First-principles data

orthorhombic TiTaRh5Pt (Pmm2) | PET-OMat-S (machine-learned potential) | conventional cell volume: 117.3 Å³ | number of atoms in the cell: 8
orthorhombic BaNd2CoO5 (Immm) | r²SCAN+U | conventional cell volume: 270.2 Å³ | number of atoms in the cell: 18